Computed values

Cu2GeS2Se2Zn (space group Pmn2_1), lithium on the zinc site, Δμ at the growth limit of lowest defect ΔHf; r²SCAN with HSE06 band edges; ΔEf(q = 0) with the Fermi energy at the VBM 0.71 eV; ΔEf(q = -1) with the Fermi energy at the VBM 0.77 eV
a-GeGaTaOx (Ge:Ga:Ta = 73:18:9); r²SCAN+rVV10 (remark: a learned potential made the glass); harmonic heat capacity at 500 K 0.561 J g⁻¹ K⁻¹; harmonic heat capacity at 600 K 0.585 J g⁻¹ K⁻¹
H3RbSn (space group Pnma); r2SCAN; theoretical electronic band gap 2.77 eV
MgRh5Zn4 (space group P4/mmm); r2SCAN; Fermi-level density of states 0.49 per eV per atom
KO3RbSe (space group P-3m1); r²SCAN shifted to the HSE06 gap; static refractive index n(0) 1.65; optical dielectric constant 2.72; n at 589 nm 1.67; Δn (long-wavelength limit) 0.092; refractive-index anisotropy at 589 nm 0.100; νd 42
4H-silicon carbide, boron on the silicon site neighboring vanadium on the silicon site; HSE06; (−/0) thermodynamic transition level above the valence band edge 1.53 eV; (−/0) thermodynamic transition level below the conduction band edge 1.61 eV; (2−/−) thermodynamic transition level above the valence band edge 2.47 eV; (2−/−) thermodynamic transition level below the conduction band edge 0.67 eV
potassium tetracyanothallate(III) (space group I4_1/a), (1 1 2) facet; r²SCAN+rVV10; γ_surf 0.20 J/m^2
Cd2STe (space group R3m); Stillinger-Weber (force field); lowest q = 0 optical phonon frequency ν_opt (minus sign if imaginary) 42.85 cm-1
zinc-blende gallium phosphide, oxygen-zinc pair (O_P–Zn_Ga); HSE06; (2−/0) thermodynamic transition level above the valence band edge 1.97 eV; (2−/0) thermodynamic transition level below the conduction band edge 0.27 eV
Cd4MgSe5 (0 1 0) surface (space group Cm), slab thickness = 6.4 Å; PBEsol; CBM depth below vacuum 4.03 eV
Mg2Bi3As (space group C2); PBEsol (remark: doubtful: the gap is so narrow that the bands may be crossed or inverted); theoretical electronic band gap 0.09 eV
GaNbRh2 (space group I4/mmm); r2SCAN; colour parameter L* 78; CIE a* 1; color parameter b* -2; chroma (C*ab) 2
CsYInTe3 (space group P21/m); r²SCAN+rVV10; ρ × λ (worst axis) 476 ×10⁻¹⁶ Ω m²
dicalcium ruthenate (0 0 1) surface (space group Pbca), top layer O, then Ca; r2SCAN; surface relaxation Δz of the outer O atoms (relative to the slab center, outward positive) -0.02 Å
Fdd2 TiP2S6(110) on Fm-3m SrPo(100); r²SCAN+rVV10 with HSE06 band edges; ΔEv (film relative to the substrate) -2.34 eV; ΔEc (film relative to the substrate) -1.51 eV
Ga5Al3TeSe7 (space group P3m1), -2.25% biaxial strain in the (0001) plane, other dimensions held; LDA; theoretical minimum direct energy gap 0.460 eV